Li2BeGeO4 (space group #7) by r2SCAN+rVV10 -> volume of the conventional unit cell (Z = 2) 147.8 Å³